Compound  Symmetry  Case  Theory  Remark  Workfunction [eV]
ErMgPd(11-20)  P-62m  top layer Mg, then 2 Er  DFT-r2SCAN  -  3.13
Bi2InSbTe6(0 1 0)  Imm2  slab thickness = 9.5 Å  BEEF-vdW  doubtful: the cells may differ in a second way, such as a distortion that only some of them made, so their differences needn't come from the stated change  4.41
Cu12Sb3AsS16(0 1 1)  Amm2  top layer 6 S, then 2 S  DFT-r2SCAN  -  6.00
Zr6Ti12O(10-11)  R-3m  -  DFT-r2SCAN  -  3.84
Mn2Co3Al(01-12)  P-3m1  -  DFT-r2SCAN  -  3.95
CaPd4Sb2(2 0 1)  P4_2/mnm  -  DFT-r2SCAN  -  4.23
Y4CN  C2/m  (31-1) surface  DFT-r2SCAN  -  2.54
HfFeSi2(0 1 1)  Immm  top layer Si, then Fe  DFT-r2SCAN  -  4.43
BaPtSi  P213  (110) surface  DFT-r2SCAN  -  2.09
TiCr3Al2C2(10-10)  P3m1  top layer Al (out of Cr2Al), then TiCr (out of TiCrAl) and 2 C  DFT-r2SCAN  -  4.30
V2FeGe  Ama2  (100) surface, ending in half a plane of V over VFeGe  DFT-r2SCAN  -  3.79
YGeS(1 0 1)  P4/nmm  slab thickness = 13.7 Å  DFT-r2SCAN  -  4.24
CaFe4Al8(1 0 1)  I4/mmm  top layer CaFe2Al2, then Al  DFT-r2SCAN  -  3.64
Sc2Rh6B(1 1 1)  Fm-3m  slab thickness = 18.3 Å  HSEsol  -  4.49
Fe5CoPt4(1 1 0)  Pmmm  slab thickness = 8.6 Å  DFT-HSE06  doubtful: the run may have ended in a false, metastable or unconverged electronic or spin state  4.82
Sc5AsSe4(1 0 5)  Immm  top layer Sc5AsSe4, then Sc5AsSe4  DFT-r2SCAN  -  3.15
BaPtGa(1 0 0)  P2_13  top layer Pt, then BaGa  DFT-r2SCAN  -  2.85
La2C3  I-43d  (211) surface, ending in La over La and C  DFT-r2SCAN  -  2.63
BaLa4Cu4FeO13(1 1 0)  P4/m  top layer half a layer of BaFeO, then O  DFT-r2SCAN  -  4.11
Zr5SnTe2(1 1 2)  I4/mcm  -  r2SCAN+rVV10  -  3.50
Zr5Sn3S(0001)  P6_3/mcm  -  DFT-r2SCAN  -  3.42
Ti3Ir2SnO(1 1 0)  Fd-3m  -  DFT-r2SCAN  -  4.34
Sc5Al(0 1 0)  Cmmm  top layer Sc, then Sc and ScAl  DFT-r2SCAN  -  3.56
Remeika phase La3Ru4Sn13(1 0 0)  -  top layer La2Sn5, then 2 Sn  DFT-r2SCAN  -  3.71
L10 NiPt  P4/mmm  (100) surface, ending in Ni over Pt  DFT-r2SCAN  -  4.25
Mg5Rh4Au  P4/mmm  (100) surface, ending in Rh4Au over 5 Mg  DFT-r2SCAN  -  4.41
Pr2Zn6Ge3(11-21)  P-62m  top layer 4 Zn, then Zn  DFT-r2SCAN  -  3.82
ZnIn4Ga(1 1 0)  I422  top layer 2 In, then In  DFT-r2SCAN  -  4.05
zeta-Cu10Sn3(10-10)  P6_3/m  top layer 2 Cu, then Cu5Sn  DFT-r2SCAN  -  4.69
Tl2Mn3Te6(1 3 1)  C2/m  -  DFT-r2SCAN  -  4.91
Fe3Al9Si(10-11)  P6_3/mmc  top layer Fe2Si, then 2 Al  DFT-r2SCAN  -  4.32
Zr3PdPt2In2Ga(1 0 2)  Amm2  top layer PdGa, then Zr  DFT-r2SCAN  -  4.35